Calculated properties

| crystal | space group | system | functional | result | measured |
|---|---|---|---|---|---|
| AlGaNb₄ | No. 124 | - | DFT (r2SCAN) | real permittivity ε′ at 633 nm 1.8; imaginary relative permittivity (2nk) at 633 nm 25 | - |
| SrCu2F11 | I4/mcm | - | hybrid DFT (HSE06) | calculated band gap 2.44 eV | - |
| AgAlSe₂ | No. 156 | -1.5% strain applied along the [11̄00] axis | hybrid DFT (HSE06) | cell parameter a 3.686 angstrom; c lattice constant 7.163 angstrom; density 5.711 g cm⁻³; average nearest-neighbor distance 2.530 angstrom; min. Al–1NN distance 2.498 angstrom; longest Al bond length in the first coordination shell 2.622 angstrom | unstrained AgAlSe2 (chalcopyrite, I-42d): density 5.07 g/cm³ (X-ray) |
| B₅Ca₂Os₃ | No. 5 | - | DFT (r2SCAN) | worst-axis resistivity scaling figure of merit ρ0 × λ 37.9 ×10⁻¹⁶ Ω m² | - |
| AlGa₃N₄(010) [Cm] [wurtzite (11-20)]/ZnO(112̄0) [P6₃mc] interface | - | - | r2SCAN+rVV10 with HSE06 band edges | VBM of AlGa₃N₄ relative to ZnO 0.58 eV; CBM of AlGa₃N₄ relative to ZnO 1.79 eV | - |
| interface of CdSe with Al₀.₈₁₂₅Ga₀.₁₈₇₅Sb, (110) orientation, at the in-plane lattice constant of GaSb | - | - | HSE06 + SOC | VBM of CdSe relative to Al₀.₈₁₂₅Ga₀.₁₈₇₅Sb -1.289 eV; calculated energy gap of CdSe 1.389 eV; calculated energy gap of Al₀.₈₁₂₅Ga₀.₁₈₇₅Sb 1.359 eV | - |
| MoSiV₂ | No. 131 | spin-orbit: if heavy | isotropic Eliashberg theory in r2SCAN | superconducting Tc within the isotropic approximation to Eliashberg theory 0.7 K | - |
| Na₂RhSr₆ | No. 225 | - | DFT (r2SCAN) | reflectance (λ = 450 nm) 44 %; reflectance (λ = 550 nm) 58 %; reflectance (λ = 633 nm) 66 %; reflectance (λ = 650 nm) 68 % | - |